Computed values

r2SCAN+rVV10 gives Pb(110) (Fm$\bar{3}$m) on top of GeTe(11$\bar{2}$0) (R3m) (remark: this method failed a lab check: work of separation) a work per unit area to separate the interface into two free surfaces of 0.622 J/m².

DFT (r2SCAN) gives MoPt2-type VNi$_2$ a phonon energy at which the cumulative resistivity at 77 K reaches 50% of its total of 20 meV.

r2SCAN+rVV10 predicts that tetragonal BaHfSe$_2$S (P4/mmm, no. 123) has a modulus of the sulfur nuclear quadrupole coupling e²Qq/h of 0.781 MHz and a maximum sulfur nuclear quadrupole resonance (NQR) frequency of 0.391 MHz.

r2SCAN + SOC gives tetragonal MgHg$_2$CdS$_4$ (I$\bar{4}$2m, no. 121) (remark: The undoped crystal's own electrons and holes change the coefficient by 10 μV/K or more up to 10¹⁸ per cm³ at 900 K, and the second set's often at heavier doping and lower temperature too. Those values hang on the gap, and on giving electrons and holes the same relaxation time. r2SCAN usually makes a gap too narrow. HSE06 gives these bands a gap of 1.74 eV) an intrinsic σ/τ at 600 K of 8.2e-05 ×10¹⁸ per Ω m s and an intrinsic σ/τ at 900 K of 0.0064 ×10¹⁸ per Ω m s.

DFT (r2SCAN) gives monoclinic SrCa(O$_2$)$_2$ (C2, no. 5) a V/N of 14 Å³/atom.

DFT (r2SCAN) gives tetragonal Mn$_2$Co$_2$Ni$_2$InAl (P$\bar{4}$m2, no. 115) an absorptive part of the interband relative permittivity at 3 eV of 15 and an absorptive part of the interband relative permittivity at 5 eV of 7.1.

DFT (r2SCAN) gives monoclinic Na$_2$Np$_2$O$_7$ (sodium dineptunate) (P2$_1$/c, no. 14) an electron DOS effective mass of 4.7 m₀, a CB effective density of states at room temperature of 2.6e+20 cm⁻³, a spacing of the two lowest conduction bands in the spin channel of the CBM of 0.02 eV, a hole mass of 41 m₀, a hole density-of-states effective mass of 23 m₀ and a valence band effective density of states N$_v$ at room temperature of 2.8e+21 cm⁻³.

DFT (r2SCAN) predicts that trigonal ThPtAs (P3m1, no. 156) has a position of the reflectivity dip of 430 nm and a reflectance at the dip of 42 %.